{"compound": "glassy Al–Hf–O (25 at.% Al, 12.5 at.% Hf and 62.5 at.% O)", "system": "Ta_{Hf} center, ⟨…⟩ over sites", "method": "DFT-HSE06", "remark": "this method missed its lab check; a learned potential made the glass; only 2 of 6 sites gave a value", "vertical level above valence band (charge 0 to -1) [eV]": 6.33, "vertical level below conduction band (charge 0 to -1) [eV]": -0.40}
{"compound": "orthorhombic CoTiP", "space_group": "Pnma, #62", "method": "r²SCAN+SOC", "remark": "The undoped crystal's own electrons and holes change the coefficient by 10 μV/K or more up to 10²¹ per cm³ at 300 K, up to 10²¹ at 600 K and up to 10²¹ at 900 K, and the second set's often at heavier doping and lower temperature too. Those values, of which some even have their sign reversed, hang on the overlap, and on giving electrons and holes the same relaxation time. r2SCAN can close a real gap. HSE06 gives these bands no gap", "undoped conductivity over relaxation time (a, 300 K) [×10¹⁸ per Ω m s]": 17, "undoped conductivity over relaxation time (a, 600 K) [×10¹⁸ per Ω m s]": 19, "undoped conductivity over relaxation time (a, 900 K) [×10¹⁸ per Ω m s]": 23, "undoped conductivity over relaxation time (b, 300 K) [×10¹⁸ per Ω m s]": 26, "undoped conductivity over relaxation time (b, 600 K) [×10¹⁸ per Ω m s]": 37, "undoped conductivity over relaxation time (b, 900 K) [×10¹⁸ per Ω m s]": 48}